Computed values

| crystal | space group | functional | result |
|---|---|---|---|
| Zr3Pd4Ga4 | Immm | r2SCAN | worst-axis resistivity scaling figure of merit ρ_0 × λ 53.8 ×10⁻¹⁶ Ω m² |
| PbPd2O4 | I4_1/a | r2SCAN | worst-axis resistivity scaling figure of merit ρ_0 × λ 47.5 ×10⁻¹⁶ Ω m² |
| Sc2CuGa9 | P4/mmm | r2SCAN | worst-axis resistivity scaling figure of merit ρ_0 × λ 17.4 ×10⁻¹⁶ Ω m² |
| Sm3Os2O10 | P-1 | r2SCAN | worst-axis resistivity scaling figure of merit ρ_0 × λ 240 ×10⁻¹⁶ Ω m² |
| Li3CeU2S6 | C2/m | r2SCAN | worst-axis resistivity scaling figure of merit ρ_0 × λ 471 ×10⁻¹⁶ Ω m²; current spin polarisation P 100 % |
| CoPt | Cm | r2SCAN | worst-axis resistivity scaling figure of merit ρ_0 × λ 13.7 ×10⁻¹⁶ Ω m²; current spin polarisation P 53 % |
| Y3Ag4SnS8 | R-3m | r2SCAN | worst-axis resistivity scaling figure of merit ρ_0 × λ 123 ×10⁻¹⁶ Ω m² |
| Y5SnTe5 | C2/m | r²SCAN+rVV10 | worst-axis resistivity scaling figure of merit ρ_0 × λ 58.1 ×10⁻¹⁶ Ω m² |